First-principles data

Q: What does r2SCAN give for SrZnIrO5 (C2/c) (remark: With all its spins parallel, the crystal lies 61 meV per spin above this order in r2SCAN, which is far more than in the model. So its spins don't follow the model, and none of these values can be relied on)?
A: The average iridium spin moment with its induced spin polarisation included is 2.72 Bohr magnetons.

Q: What does r2SCAN+rVV10 give for InIrBa2N (P4/mmm)?
A: The magnitude of the In quadrupole coupling constant is 22.5 MHz, the highest zero-field quadrupole resonance frequency of the In nuclei is 3.74 MHz, the principal EFG component Vzz at the N site is -5.30 ×10²¹ V/m², the magnitude of the N quadrupole coupling constant is 2.62 MHz and the highest zero-field quadrupole resonance frequency of the N nuclei is 1.97 MHz.

Q: What does r2SCAN give for Rh4NiV3 (Pmma)?
A: The principal EFG component Vzz at the Ni site is -3.38 ×10²¹ V/m², the ηQ(Ni) is 0.56, the magnitude of the Ni quadrupole coupling constant is 13.2 MHz and the highest zero-field quadrupole resonance frequency of the Ni nuclei is 6.96 MHz.

Q: What does r2SCAN+rVV10 give for Au (001)/AlF3 (01−12) (remark: this method failed a lab check: a work of adhesion's change between two substrates)?
A: The reversible work per unit area to separate the interface into two free surfaces is 0.34 J/m², the W_adh (upper limit 2 × metal surface energy) is 0.34 J/m² and the contact angle is 139 °.